First-principles data

Within hybrid DFT (HSE06), La4SbS7 (P-4m2) is found to have a cell volume V of 281.7 Å³ and a number of formula units Z of 1.
V4CoNi3Si4 (Pmm2) was studied in SevenNet-0 (machine-learned potential), where its cell volume V equals 164.4 Å³ and its number of atoms in the cell equals 12.